1. orthorhombic K4PtSe5 (Pmm2): r2SCAN+rVV10 conventional cell volume (Z = 1) 274.2 Å³